Simulation summary

lanthanum bismuth oxide (LaBiO3) (P4/nmm, No. 129) by r²SCAN+U → unit cell volume 174.1 Å³, number of atoms in the cell 10
Ba5Bi2O2 (P4/mmm) by r2SCAN → unit cell volume (9 atoms) 310.5 Å³, volume per atom 34.50 Å³
Ti2CrN3 (Immm) by MACE-MPA-0 (machine-learned potential) → unit cell volume (12 atoms) 109.4 Å³, volume per atom 9.116 Å³
spinel CuRh2S4 (Fd-3m, No. 227) by LDA → unit cell volume 895.4 Å³, number of formula units Z 8
Heusler Co2TiAl by MS2 → unit cell volume 197.1 Å³, number of formula units Z 4
ruthenium silicide (RuSi) (P21/c, No. 14) by SOGGA → unit cell volume 101.0 Å³, number of formula units Z 4
ZrNb4VIr2 intermetallic (P-4m2, No. 115) by PET-MAD-S 1.6 (machine-learned potential) → unit cell volume 135.7 Å³, number of formula units Z 1
Sr2HfTiO6 (I4/m) by PBE → unit cell volume 261.9 Å³, number of formula units Z 2
Al7P2As3Sb2 (R3m, No. 160) by PBEsol → unit cell volume (hexagonal axes, 42 atoms) 999.9 Å³
NiAs-type IrSn (P63/mmc, No. 194) by BEEF-vdW → unit cell volume (4 atoms) 80.86 Å³
YAgSnPbS4 (P2/m, No. 10) by r2SCAN → unit cell volume 188.5 Å³, number of atoms in the cell 8
KNbO3 (Pm-3m) by r²SCANh → unit cell volume (5 atoms) 63.20 Å³
BaLaSn2N3 (R-3m) by r2SCAN → unit cell volume (hexagonal axes) 436.6 Å³, number of formula units Z 3
Cd2STe (P3m1, No. 156) by LDA → unit cell volume (4 atoms) 113.3 Å³
Pd4NiCuSn2 intermetallic (Pmmm, No. 47) by MACE-MPA-0 (machine-learned potential) → unit cell volume 125.5 Å³, number of atoms in the cell 8
LiIn5S4Se4 (P-42m, No. 111) by PET-OMAD-S (machine-learned potential) → unit cell volume 364.1 Å³, number of formula units Z 1
LaY intermetallic (R-3m, No. 166) by PET-OMat-S (machine-learned potential) → unit cell volume (hexagonal axes, Z = 3) 206.8 Å³, volume per atom 34.47 Å³
Mn2NH2 (C2/m, No. 12) by r2SCAN → unit cell volume 80.00 Å³, number of formula units Z 2, volume per atom 8.000 Å³
ilmenite CdSnO3 (R-3) by HSE06 → unit cell volume (hexagonal axes) 389.7 Å³, number of atoms in the cell 30, volume per atom 12.99 Å³
lithium rhodium sulfide (LiRhS2) (R-3m, No. 166) by HSE06 → unit cell volume (hexagonal axes) 188.4 Å³, number of atoms in the cell 12, volume per atom 15.70 Å³
tungsten nitride (WN2) (P42/mnm, No. 136) by r2SCAN → unit cell volume (6 atoms) 67.92 Å³
Pa (Fm-3m, No. 225) by r2SCAN → unit cell volume 100.4 Å³, number of atoms in the cell 4, volume per atom 25.11 Å³
In2PdAu3Sn3 (P3m1) by r²SCAN+rVV10 → unit cell volume 205.3 Å³, number of formula units Z 1
strontium indium gallium oxide (SrInGaO4) (Imma, No. 74) by r²SCAN+D3(BJ)-ATM → unit cell volume 383.0 Å³, number of formula units Z 4
TiCo intermetallic (Pm-3m, No. 221) by EAM (force field) → unit cell volume (Z = 1) 28.36 Å³
Co2Si-type Ni2Ge by PBEsol → unit cell volume (12 atoms) 137.3 Å³, volume per atom 11.44 Å³
Hf3ZrAl12 intermetallic (Amm2, No. 38) by SevenNet-0 (machine-learned potential) → unit cell volume 552.3 Å³, number of formula units Z 2
Ta3Nb2Bi intermetallic (Cmmm, No. 65) by WC → unit cell volume 225.5 Å³, number of atoms in the cell 12
niobium titanium carbide (NbTi5C6) (C2/m, No. 12) by PET-OMat-S (machine-learned potential) → unit cell volume 249.9 Å³, number of formula units Z 2
cubic double perovskite Ba2MgWO6 by PBEsol → unit cell volume 526.0 Å³, number of formula units Z 4
ScTaO4 (P21/c) by PBEsol → unit cell volume 141.4 Å³, number of formula units Z 2
rubidium zinc selenide (Rb2ZnSe2) (Ibam, No. 72) by HSE06 → unit cell volume 656.2 Å³, number of atoms in the cell 20